When cubic TlInSiF$_6$ in Fm$\bar{3}$m is calculated with r2SCAN+rVV10, the enthalpy of formation is -2.82 eV atom⁻¹.
We ran r2SCAN on a random solid solution of CuAl$_x$Sc$_{1-x}$O$_2$ (x = 0.5) in R$\bar{3}$m and found that its enthalpy of formation is -2.40 eV atom⁻¹.
We ran r2SCAN on tetragonal WPdPt$_6$ in P4/mmm and found that its enthalpy of formation is -0.21 eV atom⁻¹.
We ran AM05 on monoclinic NaBiTi$_2$O$_6$ in C2/c and found that its enthalpy of formation is -2.52 eV atom⁻¹.
When MgCoSi$_2$O$_6$ orthopyroxene is calculated with r2SCAN+U, the enthalpy of formation is -2.78 eV atom⁻¹.
We ran LDA on monoclinic AsBi$_3$P$_2$ in Cm and found that its enthalpy of formation is 0.17 eV atom⁻¹.
When cubic ZrV$_3$ in Fm$\bar{3}$m is calculated with LDA, the enthalpy of formation is 0.19 eV atom⁻¹.
We ran r2SCAN on NaAu2O4 in I41/a and found that its enthalpy of formation is -0.53 eV atom⁻¹.
When orthorhombic NiPd$_6$Se$_4$ in P2$_1$2$_1$2 is calculated with r2SCAN, the enthalpy of formation is -0.25 eV atom⁻¹.
We ran r2SCAN+rVV10 on Hf2NbSe3Te3 in P3m1 and found that its enthalpy of formation is -1.05 eV atom⁻¹.
We ran r2SCAN on orthorhombic KNa$_2$AlO$_3$ in Pnma and found that its enthalpy of formation is -2.24 eV atom⁻¹.
When BaAg2SiO4 in I-42m is calculated with r2SCAN, the enthalpy of formation is -2.02 eV atom⁻¹.
When orthorhombic La$_2$HPO$_2$ in Imm2 is calculated with r2SCAN+D4, the enthalpy of formation is -2.52 eV atom⁻¹.
When a random solid solution of (Sb$_x$In$_{1-x}$)$_2$S$_3$ (x = 0.75) in Pnma is calculated with r2SCAN+rVV10 (remark: The cell didn't keep the structure that is given, since its atoms moved up to 1.0 Å from their sites, the atoms of one kind of site moved 0.91 Å together and it was strained by 12%, so its values are those of a distorted form), the enthalpy of formation is -0.39 eV atom⁻¹.
We ran r2SCAN on orthorhombic ZrTi$_2$N$_3$ in Immm and found that its enthalpy of formation is -1.89 eV atom⁻¹.
When tetragonal MgRhGe$_4$ in I4/mcm is calculated with r2SCAN, the enthalpy of formation is -0.14 eV atom⁻¹.